Calculated properties

Crystal  Space group  Functional  Result
NaNpN2  C2/m  DFT (r2SCAN)  C<sub>44</sub> 27.6 GPa; C<sub>55</sub> 28.3 GPa; C<sub>66</sub> 92.7 GPa; C<sub>15</sub> 1.1 GPa; C<sub>25</sub> -12.8 GPa; C<sub>35</sub> -7.1 GPa
monoclinic FeAuO  Cm, No. 8  DFT (r2SCAN)  C<sub>44</sub> 20.1 GPa; C<sub>55</sub> 11.9 GPa; C<sub>66</sub> 10.0 GPa; C<sub>15</sub> 1.4 GPa; C<sub>35</sub> -6.4 GPa